formula, symmetry, functional, remark, result
Nb-Cu-Ga compound Nb2CuGa3, "P6_3/mmc, #194", DFT-r2SCAN, -, elastic constant (C11) 303 GPa; elastic constant (C12) 92.3 GPa; elastic constant (C13) 98.2 GPa; elastic constant (C33) 345 GPa; elastic constant (C44) 103 GPa
zinc scandium rhodium oxide (ZnScRhO4), "Imma, #74", r²SCAN + spin-orbit coupling, "The undoped crystal's own electrons and holes change the coefficient by 10 μV/K or more up to 10¹⁸ per cm³ at 900 K, and the second set's often at heavier doping and lower temperature too. Those values hang on the gap, and on giving electrons and holes the same relaxation time. r2SCAN usually makes a gap too narrow. HSE06 gives these bands a gap of 2.66 eV", undoped Seebeck coefficient (600 K) -590 μV/K; undoped Seebeck coefficient (900 K) -435 μV/K